Calculated properties

formula; space group; functional; Curie point temperature [K]; magnetic transition temperature (MFA) [K]; Weiss temperature θ_W [K]; magnon energy bandwidth [meV]
half-Heusler NbCoSb; F-43m; DFT (r2SCAN); 237; 277; 277; 189